When BeTe in F-43m is calculated with PBE, the cell volume (8 atoms) is 181.9 Å³ and the volume per atom is 22.74 Å³. We ran PBE+U on Li2MnInF7 in Imma and found that its cell volume (44 atoms) is 610.7 Å³ and its volume per atom is 13.88 Å³.